Computed values

When BaAgBiTe3 in P21/m is calculated with r2SCAN shifted to the HSE06 gap with spin–orbit coupling, the refractive index at long wavelengths is 3.56, the electronic permittivity is 12.7, the refractive index at 589 nm is 4.07, the birefringence at long wavelengths is 0.304, the birefringence at 589 nm is 0.517 and the onset of direct absorption at 1 per μm is 1.03 eV.

When Ba3Au4Sb2 in C2/m is calculated with r2SCAN+rVV10, the states at the Fermi level per eV per atom of its element (Ba 5d) is 0.21, the states at the Fermi level per eV per atom of its element (Au 5d) is 0.071, the states at the Fermi level per eV per atom of its element (Sb 5s) is 0.015 and the states at the Fermi level per eV per atom of its element (Sb 5p) is 0.39.

We ran r²SCAN on Ba3RuO7 (100) in P4/mbm (terminated by Ba over O) and found that its surface energy is 0.4 J/m2.

When NbOsB in Pbam is calculated with r²SCAN, the mean Bader basin volume (Nb) is 11.5 Å³, the mean Bader basin volume (Os) is 17.0 Å³ and the mean Bader basin volume (B) is 8.3 Å³.

We ran r2SCAN+rVV10 on AuSbSe in Cm and found that its mean phonon frequency (Au) is 91 cm-1, its mean phonon frequency (Sb) is 115 cm-1 and its mean phonon frequency (Se) is 134 cm-1.

When elpasolite Cs2LiGdBr6 is calculated with r2SCAN+rVV10, the band centre from the valence band top (filled shells, Br 4p) is -1.19 eV.

We ran r²SCAN on PbNpF6 in Fm-3m and found that its energy above hull is 70 meV/atom, its cohesive energy is 4.96 eV/atom, its density is 4.70 g/cm³ and its formation energy with spin-orbit coupling is -3.355 eV/atom.

We ran r²SCAN on GaScAl2N4 in Cm and found that its formation energy is -1.2 eV/atom.